P on Si's site next to P on Si's site in 4H-SiC [P63mc] was studied in HSE06 hybrid DFT, where its net spin moment (charge +2) equals 0 μB, its net spin moment (charge +1) equals 1 μB and its net spin moment (charge 0) equals 0 μB.
Within HSE06 hybrid DFT, the Si–vacancy complex (SiGa–VGa) in gallium monoarsenide is found to have a net spin moment (charge -1) of 1 μB and a net spin moment (charge -2) of 0 μB.